Calculated properties

| formula | space group | theory | result |
|---|---|---|---|
| TiRuRh2 | P4/mmm | r2SCAN | worst-axis ρ0λ 6.10 ×10⁻¹⁶ Ω m² |
| Sr3Tl2Pb | Cmmm, orthorhombic | r2SCAN | worst-axis ρ0λ 21.1 ×10⁻¹⁶ Ω m² |
| CoNi4Ir2 | C2/m, monoclinic | r2SCAN | worst-axis ρ0λ 13.2 ×10⁻¹⁶ Ω m²; spin polarisation of the current 16 % |
| KCuSbI6 | C2 | r2SCAN+U+rVV10 | worst-axis ρ0λ 93.8 ×10⁻¹⁶ Ω m² |
| Ti3Rh2Cu | Cmmm | r2SCAN | worst-axis ρ0λ 16.9 ×10⁻¹⁶ Ω m² |
| CoRh6Pt2 | C2/m, monoclinic | r2SCAN | worst-axis ρ0λ 7.99 ×10⁻¹⁶ Ω m²; spin polarisation of the current -13 % |
| MgAu4In | Cmmm, orthorhombic | r2SCAN | worst-axis ρ0λ 10.4 ×10⁻¹⁶ Ω m² |
| Mg2TiIr5Si2 | P4/mbm | r2SCAN | worst-axis ρ0λ 87.0 ×10⁻¹⁶ Ω m² |
| Zr3AuIn2 | P4/mmm, tetragonal | r2SCAN | worst-axis ρ0λ 19.5 ×10⁻¹⁶ Ω m² |
| Y2BC2 | I4/mmm | r2SCAN | worst-axis ρ0λ 23.6 ×10⁻¹⁶ Ω m² |
| VW | Imma, orthorhombic | r2SCAN | worst-axis ρ0λ 8.30 ×10⁻¹⁶ Ω m² |
| MgPd5Bi | P4/mmm | r2SCAN | worst-axis ρ0λ 16.9 ×10⁻¹⁶ Ω m² |